Calculated properties

Formula & Symmetry & System & Method & Vibrational free energy at 20 K from SCPH with an r2SCAN-corrected potential [meV/atom] & SCPH phonon entropy S$_{ph}$(20 K) from an ML potential with an r²SCAN correction [J/(mol K)] & Minimum T with no imaginary phonon modes (SCPH + r²SCAN-corrected MLIP) [K] \\
\hline
Cd$_{5}$SeS$_{4}$ & R3m, rhombohedral & temperature: 20 & self-consistent phonons (a learned potential corrected by r2SCAN+rVV10, on DFT's structure as the potential relaxed it when warm) & 30.4 & 14 & 0.0 \\